Computed values

As measured, LiTaO3 (R3c) has a refractive index of 2.176 (trigonal, at 633 nm).
Q: What does HSE06+BSE give for ferroelectric lithium tantalate?
A: The E$_{b}$^exc of the direct-exciton ground state is 0.565 eV, the lowest bright exciton energy is 5.045 eV and the 589 nm refractive index with excitonic contributions included is 2.282.

Q: What does DFT-r2SCAN give for Rb2TiO3 (space group P-1)?
A: The E$_{ST}$ (electron) is 0.52 eV, the self-trapped electron level depth is 1.75 eV and the depth of the self-trapped electron level on Ti is 1.75 eV.

Task: estimate the r2SCAN with spin–orbit coupling result for valence-band holes in As$_{2}$Se$_{3}$ (arsenic triselenide) (space group P$\bar{1}$, no. 2).
Answer: maximum S²σ/τ at room temperature 5.0 ×10¹⁰ W/(m K² s), maximum S²σ/τ at 600 K 11 ×10¹⁰ W/(m K² s) and maximum S²σ/τ at 900 K 14 ×10¹⁰ W/(m K² s)

Q: What does HISS give for BeCu$_{2}$SnTe$_{4}$ (space group I$\bar{4}$, no. 82) (-2.4% uniaxial strain along [100], other dimensions held)?
A: The calculated minimum direct energy gap is 1.477 eV, the strain energy is 3.951 meV atom⁻¹ and the uniaxial stress (tension positive) is -1.984 GPa.